monoclinic Rb<sub>2</sub>YScTe<sub>4</sub> (P2/m), Y antisite on the Sc site, in the growth that favours it most / r2SCAN+rVV10 with HSE06 band edges / midgap formation energy -0.02 eV
scheelite HfGeO<sub>4</sub>, substitutional F on the O site, in the growth that favours it most / r2SCAN with HSE06 band edges / midgap formation energy 0.51 eV
tetragonal Be<sub>2</sub>GeSiP<sub>4</sub> (I-4), vacant Be site, site 2c at 0 0.5 0.25, in the growth that favours it most / r2SCAN with HSE06 band edges (remark: further charges may be stable) / midgap formation energy 2.48 eV
SiSe2 (I4/mcm), B on Si's site, in the growth that favours it most / r2SCAN+rVV10 with HSE06 band edges / midgap formation energy 0.74 eV
cubic Y(BH<sub>4</sub>)<sub>3</sub> (Fm-3c), vacant B site, in equilibrium with the phases into which the crystal would decompose / r2SCAN with HSE06 band edges / midgap formation energy 1.03 eV
tetragonal ordered In<sub>0.5</sub>Al<sub>0.5</sub>P (I-42d), interstitial Al, in the growth that favours it most / r2SCAN with HSE06 band edges (remark: further charges may be stable) / midgap formation energy 3.48 eV
1T-HfS<sub>2</sub> (P-3m1), vacant S site, in the growth that favours it most / r2SCAN+rVV10 with HSE06 band edges (remark: further charges may be stable) / midgap formation energy 0.93 eV
K2NiF4-type Ca<sub>2</sub>SiO<sub>4</sub>, interstitial Ca, in the growth that favours it most / r2SCAN with HSE06 band edges (remark: further charges may be stable) / midgap formation energy 5.78 eV
pyrochlore Lu<sub>2</sub>Sn<sub>2</sub>O<sub>7</sub>, substitutional Ce on the Lu site, in the growth that favours it most / r2SCAN with HSE06 band edges (remark: further charges may be stable) / midgap formation energy -0.42 eV
trigonal ordered MoSe<sub>0.5</sub>S<sub>1.5</sub> (P3m1), vacant S site, site 1b at 1/3 2/3 0.88, in the growth that favours it most / r2SCAN+rVV10 with HSE06 band edges / midgap formation energy 1.80 eV
cubic BaLa<sub>2</sub>O<sub>4</sub> (Fd-3m), interstitial O, in the growth that favours it most / r2SCAN with HSE06 band edges / midgap formation energy 0.77 eV
orthorhombic La<sub>2</sub>TiO<sub>5</sub>, substitutional F on the O site, site 4c at 0.49 0.25 0.1, in the growth that favours it most / r2SCAN with HSE06 band edges (remark: further charges may be stable) / midgap formation energy -1.09 eV
monoclinic KTaS<sub>5</sub> (P2<sub>1</sub>/c), H interstitial, in the growth that favours it most / r2SCAN with HSE06 band edges / midgap formation energy 1.16 eV
monoclinic K<sub>3</sub>NaTh<sub>2</sub>O<sub>6</sub> (C2/c), H interstitial, in the growth that favours it most / r2SCAN with HSE06 band edges / midgap formation energy 0.91 eV
monoclinic Al<sub>4</sub>SiO<sub>8</sub> (C2/m), interstitial Al, in the growth that favours it most / r2SCAN with HSE06 band edges (remark: further charges may be stable) / midgap formation energy 3.01 eV
tetragonal AcSF (P4/nmm), substitutional Ce on the Ac site, in the growth that favours it most / r2SCAN with HSE06 band edges / midgap formation energy 0.13 eV